DFT results

tetragonal ScCoIrSi2 (I-4m2, #119) by DFT-r2SCAN => elastic tensor component C11 296 GPa, elastic tensor component C12 138 GPa, elastic tensor component C13 114 GPa, elastic tensor component C33 329 GPa, elastic tensor component C44 91.1 GPa, elastic tensor component C66 129 GPa